At the r2SCAN+rVV10 level, ZrSe3 [P21/m] shows an effective mass of conduction electrons along a direction inclined 3° to the reciprocal lattice vector a* of 0.14 m0, an electron effective mass at 3° from the c axis of 2.9 m0 and an electron m* (∥ b) of 7.3 m0.

At the r2SCAN+U level, TlCo2PaO6 [Cmcm] shows an electron m* (∥ b) of 36 m0.

According to r2SCAN+rVV10, ReSe2Cl12 [Fdd2] has an electron m* (∥ a) of 8.9 m0 and an electron m* (∥ b) of 9.3 m0.

At the r2SCAN+rVV10 level, LiTl2IrCl6 [P-3m1] shows an electron effective mass in the ab plane of 0.90 m0 and an effective electron mass in the c direction of 4.1 m0.